Computed values

Formula; Symmetry; Functional; Spin magnetic moment of Ti [Bohr magnetons]; Spin magnetic moment of Co [Bohr magnetons]
TiCoSn; F-43m; PBE+D3; 0.25; 0.32